Computed values

According to MACE-MPA-0 (machine-learned potential), NaBiTi2O6 (C2/m) has a volume of the unit cell of 318.8 Å³, a number of atoms in the cell of 20 and a volume per atom of 15.94 Å³.
At the PET-OMAD-S (machine-learned potential) level, As1 Ga1 In1 P1 (Cm) shows a volume of the unit cell of 577.3 Å³ and a number of atoms in the cell of 24.
According to PBEsol+U, ordered Hf0.5Ti0.5O2 (P-4m2) has a volume of the unit cell (6 atoms) of 62.02 Å³ and a volume per atom of 10.34 Å³.
At the DFT (PBEsol) level, Sr2ZnO2ClBr (I4mm) shows a volume of the unit cell (Z = 2) of 260.1 Å³.
At the PBE+D3 level, BaS2 (barium disulfide) (I4/mmm) shows a volume of the unit cell of 173.3 Å³ and a number of formula units Z of 2.
At the MACE-MPA-0 (machine-learned potential) level, Ge1 S4 Sc2 (C2/m) shows a volume of the unit cell of 305.2 Å³, a number of atoms in the cell of 14 and a volume per atom of 21.80 Å³.
At the r2SCAN meta-GGA level, LaAgW2O8 (silver lanthanum tungstate) (I-4) shows a volume of the unit cell of 336.8 Å³ and a number of formula units Z of 2.
At the BLYP level, δ-CsPbI3 (Pnma) shows a volume of the unit cell (Z = 4) of 1079 Å³.